DFT results

| compound | space group | method | result |
|---|---|---|---|
| In₈CaLi₄ | I4/mmm, #139 | r2SCAN | mean Bader charge on lithium atoms 0.85 e; mean Bader charge on calcium atoms 1.37 e; mean Bader charge on indium atoms -0.59 e |
| V₄O₉ | Pnma, #62 | r2SCAN+U | mean Bader charge on vanadium atoms 2.27 e; mean Bader charge on oxygen atoms -1.01 e |
| Ra₆TeS₅ | C2/m, #12 | r2SCAN+rVV10 | mean Bader charge on radium atoms 1.48 e; mean Bader charge on tellurium atoms -1.41 e; mean Bader charge on sulfur atoms -1.50 e |
| Mo₄ErRb₅O₁₆ | P2/c, #13 | r2SCAN | mean Bader charge on rubidium atoms 0.89 e; mean Bader charge on erbium atoms 2.28 e; mean Bader charge on molybdenum atoms 2.69 e; mean Bader charge on oxygen atoms -1.09 e |
| ReRbCl₆ | R3̄, #148 | r2SCAN+rVV10 | mean Bader charge on rubidium atoms 0.89 e; mean Bader charge on rhenium atoms 1.99 e; mean Bader charge on chlorine atoms -0.48 e |
| LaMg9Ga3 | C2/m | r2SCAN | mean Bader charge on lanthanum atoms 1.04 e; mean Bader charge on magnesium atoms 1.08 e; mean Bader charge on gallium atoms -3.29 e |
| Zn₃Rh₂Li | Cmmm, #65 | r2SCAN | mean Bader charge on lithium atoms 0.85 e; mean Bader charge on rhodium atoms -0.71 e; mean Bader charge on zinc atoms 0.19 e |
| YV2B6 | P6/mmm | r2SCAN | mean Bader charge on yttrium atoms 1.57 e; mean Bader charge on vanadium atoms 1.27 e; mean Bader charge on boron atoms -0.69 e |
| Ti₇As₄ | C2/m, #12 | r2SCAN | mean Bader charge on titanium atoms 1.06 e; mean Bader charge on arsenic atoms -1.85 e |
| Ru₃Ta₂Ti | P4/mmm, #123 | r2SCAN | mean Bader charge on titanium atoms 1.45 e; mean Bader charge on tantalum atoms 1.19 e; mean Bader charge on ruthenium atoms -1.27 e |
| ZnRu₃Nb₂ | Cmmm, #65 | r2SCAN | mean Bader charge on niobium atoms 1.29 e; mean Bader charge on ruthenium atoms -0.93 e; mean Bader charge on zinc atoms 0.23 e |
| ordered Sr₀.₅Ca₀.₅Pt₂ | F4̄3m, #216 | r2SCAN | mean Bader charge on strontium atoms 1.37 e; mean Bader charge on calcium atoms 1.43 e; mean Bader charge on platinum atoms -0.70 e |
| Cr₂WV | Fm3̄m, #225 | r2SCAN | mean Bader charge on vanadium atoms 0.75 e; mean Bader charge on tungsten atoms -0.75 e; mean Bader charge on chromium atoms 0.00 e |
| TiYSi₂O₇ | C2, #5 | r2SCAN+U | mean Bader charge on yttrium atoms 2.31 e; mean Bader charge on titanium atoms 2.13 e; mean Bader charge on silicon atoms 3.33 e; mean Bader charge on oxygen atoms -1.58 e |
| ZnRu₂V | Cmcm, #63 | r2SCAN | mean Bader charge on vanadium atoms 1.18 e; mean Bader charge on ruthenium atoms -0.72 e; mean Bader charge on zinc atoms 0.25 e |
| Y2NpPuO8 | P-1 | r2SCAN+U | mean Bader charge on yttrium atoms 2.27 e; mean Bader charge on neptunium atoms 2.74 e; mean Bader charge on plutonium atoms 2.63 e; mean Bader charge on oxygen atoms -1.24 e |
| ZnAuCu₆ | P6̄m2, #187 | r2SCAN | mean Bader charge on copper atoms 0.06 e; mean Bader charge on gold atoms -0.61 e; mean Bader charge on zinc atoms 0.22 e |
| Ag₉Pd₄Sc₁₁ | Cmmm, #65 | r2SCAN | mean Bader charge on scandium atoms 1.56 e; mean Bader charge on palladium atoms -1.48 e; mean Bader charge on silver atoms -1.24 e |
| ZnPt₂Pd₉ | P4/mmm, #123 | r2SCAN | mean Bader charge on palladium atoms -0.01 e; mean Bader charge on platinum atoms -0.23 e; mean Bader charge on zinc atoms 0.58 e |
| Ba₂OClF | P3m1, #156 | r2SCAN+rVV10 | mean Bader charge on barium atoms 1.56 e; mean Bader charge on oxygen atoms -1.45 e; mean Bader charge on chlorine atoms -0.83 e; mean Bader charge on fluorine atoms -0.85 e |
| Ru₄CaP₁₂ skutterudite | - | r2SCAN | mean Bader charge on calcium atoms 1.47 e; mean Bader charge on ruthenium atoms 0.05 e; mean Bader charge on phosphorus atoms -0.14 e |
| NH4AlF4 | P42/mbc | r2SCAN+rVV10 | mean Bader charge on nitrogen atoms -1.17 e; mean Bader charge on hydrogen atoms 0.51 e; mean Bader charge on aluminum atoms 2.65 e; mean Bader charge on fluorine atoms -0.88 e |
| PtNi₁₄Cr | P4/mmm, #123 | r2SCAN | mean Bader charge on chromium atoms 0.79 e; mean Bader charge on nickel atoms -0.01 e; mean Bader charge on platinum atoms -0.67 e |
| La3Ni3Bi | P63/m | r2SCAN | mean Bader charge on lanthanum atoms 1.25 e; mean Bader charge on nickel atoms -0.70 e; mean Bader charge on bismuth atoms -1.64 e |